Calculated properties

cubic cesium perchlorate / r2SCAN / largest linear electro-optic coefficient 0.28 pm/V / maximum n³r 0.87 pm/V / highest n³r normalized by the relative permittivity in the field direction 0.19 pm/V / n 1.452; vs lab value: CsClO4 (Pnma): refractive index = 1.48 (at 589 nm)
triclinic C<sub>13</sub>H<sub>13</sub>CuKN<sub>2</sub>O<sub>3</sub>S (P-1, No. 2) / r²SCAN+rVV10 shifted to the HSE06 gap / n(0) 1.78 / ε<sub>inf</sub> 3.18 / refractive index at 589 nm 1.83 / long-wavelength birefringence 0.419 / birefringence at a wavelength of 589 nm 0.477 / ν<sub>d</sub> 20